First-principles data

## HfNi<sub>2</sub>Pt in P4/mmm
r2SCAN results
Hf-site field-gradient asymmetry parameter: 0.00
electric field gradient V<sub>zz</sub> at Ni: 2.74 ×10²¹ V/m²
Ni-site field-gradient asymmetry parameter: 0.98

## YRu<sub>4</sub>As<sub>12</sub> in Im-3
r2SCAN results
As-site field-gradient asymmetry parameter: 0.48
magnitude of the As quadrupole coupling constant: 107 MHz
highest nuclear quadrupole resonance frequency of arsenic: 55.5 MHz

## BiCu<sub>3</sub>O<sub>4</sub> in Pm-3n
r²SCAN+U results
O-site field-gradient asymmetry parameter: 0.00
magnitude of the O quadrupole coupling constant: 1.69 MHz
highest nuclear quadrupole resonance frequency of oxygen: 0.506 MHz

## Cu<sub>3</sub>MgNi<sub>4</sub>O<sub>12</sub> in Im-3
r²SCAN+U results
Ni-site field-gradient asymmetry parameter: 0.00
magnitude of the Ni quadrupole coupling constant: 6.92 MHz
highest nuclear quadrupole resonance frequency of nickel: 3.46 MHz
electric field gradient V<sub>zz</sub> at O: -14.9 ×10²¹ V/m²
O-site field-gradient asymmetry parameter: 0.18
magnitude of the O quadrupole coupling constant: 9.20 MHz

## YIr<sub>6</sub>Ge<sub>3</sub>Si in P-6m2
r2SCAN results
Si-site field-gradient asymmetry parameter: 0.00

## Cr<sub>4</sub>CoIr<sub>3</sub> in I4/mmm
r2SCAN results
Cr-site field-gradient asymmetry parameter: 0.90
magnitude of the Cr quadrupole coupling constant: 3.33 MHz
highest nuclear quadrupole resonance frequency of chromium: 1.87 MHz
electric field gradient V<sub>zz</sub> at Co: -3.75 ×10²¹ V/m²

## LaPtAg in Cmcm
r2SCAN results
La-site field-gradient asymmetry parameter: 0.23
electric field gradient V<sub>zz</sub> at Ag: -3.75 ×10²¹ V/m²
Ag-site field-gradient asymmetry parameter: 0.06

## CaCo<sub>3</sub>Pd<sub>4</sub>O<sub>12</sub> in Im-3
r²SCAN+U results
O-site field-gradient asymmetry parameter: 0.67
magnitude of the O quadrupole coupling constant: 8.62 MHz
highest nuclear quadrupole resonance frequency of oxygen: 2.41 MHz

## AgAu2Cd4 in R-3m
r2SCAN results
Ag-site field-gradient asymmetry parameter: 0.00

## Li<sub>2</sub>NiP<sub>2</sub> in P4/mbm
r2SCAN results
P-site field-gradient asymmetry parameter: 0.57

## AgNi2S4 in Fd-3m
r2SCAN results
S-site field-gradient asymmetry parameter: 0.00
magnitude of the S quadrupole coupling constant: 0.613 MHz
highest nuclear quadrupole resonance frequency of sulfur: 0.306 MHz

## Cs2B12H12 in Fm-3
r2SCAN results
H-site field-gradient asymmetry parameter: 0.04
magnitude of the H quadrupole coupling constant: 0.136 MHz
highest nuclear quadrupole resonance frequency of hydrogen: 0.104 MHz